First-principles data

Within HSE06 hybrid DFT, a nearest-neighbor Sr_Hf–W_Hf pair in monoclinic hafnium oxide is found to have a (0/-1) charge transition level above the VBM of 3.34 eV, a (0/-1) charge transition level below the CBM of 2.35 eV, a (-1/-2) charge transition level above the VBM of 4.00 eV, a (-1/-2) charge transition level below the CBM of 1.69 eV, a (-2/-3) charge transition level above the VBM of 5.54 eV and a (-2/-3) charge transition level below the CBM of 0.15 eV.
A H_i center in TaZn2N3 (Cmc21, no. 36) was studied in HSE06 hybrid DFT, where its (+1/-1) charge transition level above the VBM equals 2.78 eV and its (+1/-1) charge transition level below the CBM equals 0.72 eV.
Within DD-RSH-CAM, La on Ba's site in BaPt2S3 (P41212) is found to have a (+1/0) charge transition level above the VBM of 2.44 eV and a (+1/0) charge transition level below the CBM of 0.05 eV.
Within r2SCAN with HSE06 band edges, a W_Sb center in GaSr2SbO6 (I4/m, no. 87) (remark: further charges may be stable) is found to have a (+1/0) charge transition level above the VBM of 3.22 eV and a (+1/0) charge transition level below the CBM of 0.01 eV.
A P_Si center in MgCu2SiSe4 (Pmn21, no. 31) was studied in r2SCAN with HSE06 band edges, where its (+1/0) charge transition level above the VBM equals 1.06 eV, its (+1/0) charge transition level below the CBM equals 1.04 eV, its (0/-1) charge transition level above the VBM equals 1.50 eV and its (0/-1) charge transition level below the CBM equals 0.60 eV.
Within r2SCAN with HSE06 band edges, an O_N center in magnesium germanium nitride (MgGeN2) (Cm, no. 8) (position 2a, x/a = 0.44, y/b = 0, z/c = 0.8) is found to have a (+1/0) charge transition level above the VBM of 2.72 eV and a (+1/0) charge transition level below the CBM of 0.04 eV.
A Be_B center in Bi3B5O12 (Pnma, no. 62) (4c (0.44, 0.25, 0.61)) was studied in HSE06 hybrid DFT (remark: further charges may be stable), where its (0/-1) charge transition level above the VBM equals 0.76 eV and its (0/-1) charge transition level below the CBM equals 3.93 eV.
Li on Sr's site in beta-SrCN2 (R-3m) was studied in r2SCAN with HSE06 band edges (remark: further charges may be stable), where its (0/-1) charge transition level above the VBM equals 1.28 eV and its (0/-1) charge transition level below the CBM equals 3.10 eV.